First-principles data

## ZnSn(BO3)2 (space group R-3)
r²SCAN results
unsigned quadrupole coupling constant (QCC) of O: 5.46 MHz
highest ν_NQR(O): 1.56 MHz